Simulation summary

Compound; Space group; Functional; Remark; Result; lab value
KBrF5; #15; r2SCAN meta-GGA; -; "energy above hull 96 meV/atom; cohesive energy 2.49 eV/atom; states at Fermi level 0.006 per eV per atom; unenhanced Sommerfeld coefficient 0.098 mJ/(mol K²); density 3.21 g/cm³"; -
Cu2MgSiSe4; Pmn21; r2SCAN meta-GGA; -; "vibrational entropy (50 K) 36.8 J/(mol K); vibrational entropy (100 K) 100.0 J/(mol K); vibrational entropy (200 K) 202.4 J/(mol K); vibrational entropy (298 K) 273.6 J/(mol K); vibrational entropy (600 K) 406.4 J/(mol K); vibrational entropy (1000 K) 507.2 J/(mol K)"; -
Mg6IrAu5; #65; r2SCAN meta-GGA; -; "energy above hull 20 meV/atom; cohesive energy 3.43 eV/atom; states at Fermi level 0.31 per eV per atom; unenhanced Sommerfeld coefficient 8.9 mJ/(mol K²); density 10.79 g/cm³; formation energy with spin-orbit coupling -0.557 eV/atom"; -
La5Nb2O12; #12; PBEsol+DMFT; -; electronic heat capacity coefficient γ 7.11 mJ/(mol K²); -
NiAs-type cobalt monoantimonide (CoSb); #194; DFT (PBEsol); -; "lowest optical phonon at the zone centre (negative if imaginary) 155.1 cm⁻¹; mean linear thermal expansion coefficient at 300 K 9.877 10⁻⁶/K; thermal expansion coefficient across the c axis at 300 K 9.815 10⁻⁶/K; thermal expansion coefficient along the c axis at 300 K 10.00 10⁻⁶/K; mean Grüneisen parameter at 300 K 1.843; heat capacity at constant pressure at 300 K 48.72 J/(mol K)"; linear thermal expansion coefficient = 12.5 10⁻⁶/K (300 K), heat capacity = 51.2 J/(mol K) (290 to 373 K)
uranium oxysulfide (UOS); #129; r2SCAN meta-GGA; -; "energy above hull 0.0 meV/atom; cohesive energy 6.58 eV/atom; states at Fermi level 0.03 per eV per atom; unenhanced Sommerfeld coefficient 0.24 mJ/(mol K²); density 9.52 g/cm³; formation energy with spin-orbit coupling -2.811 eV/atom"; density = 9.6 g/cm³ (X-ray)
Mg14InGa; #123; r2SCAN meta-GGA; -; "energy above hull 26 meV/atom; cohesive energy 1.86 eV/atom; states at Fermi level 0.40 per eV per atom; unenhanced Sommerfeld coefficient 15.2 mJ/(mol K²); density 2.48 g/cm³"; -
ZrPd6Pt; P4/mmm; r2SCAN meta-GGA; -; "energy above hull 61 meV/atom; cohesive energy 4.95 eV/atom; states at Fermi level 0.79 per eV per atom; unenhanced Sommerfeld coefficient 14.80 mJ/(mol K²); density 12.37 g/cm³; formation energy with spin-orbit coupling -0.455 eV/atom"; -
amorphous Sn65In24Zn11 oxide; -; r2SCAN+rVV10; a learned potential made the glass; "vibrational entropy at 300 K 2.48 k_B per atom; zero-point energy 66.0 meV/atom"; -
Ti4AgGaC2; #194; r2SCAN meta-GGA; -; "energy above hull 49 meV/atom; cohesive energy 5.65 eV/atom; states at Fermi level 0.51 per eV per atom; unenhanced Sommerfeld coefficient 9.60 mJ/(mol K²); density 5.88 g/cm³"; -
YPt2Zn9; I41/amd; r2SCAN meta-GGA; -; "energy above hull 22 meV/atom; cohesive energy 2.84 eV/atom; states at Fermi level 0.43 per eV per atom; unenhanced Sommerfeld coefficient 12.1 mJ/(mol K²); density 9.49 g/cm³; formation energy with spin-orbit coupling -0.437 eV/atom"; -
Ni2PdGe; #123; r2SCAN meta-GGA; -; "energy above hull 113 meV/atom; cohesive energy 4.54 eV/atom; states at Fermi level 0.45 per eV per atom; unenhanced Sommerfeld coefficient 4.20 mJ/(mol K²); density 9.98 g/cm³"; -